## Mo$_2$Tc in No. 164
PBEsol with the coupling to phonons results
linear specific heat coefficient: 20.79 mJ/(mol K²)

## BaNi2S3 in P41212
r²SCAN+SOC results
r2SCAN gap with SOC: 0.52 eV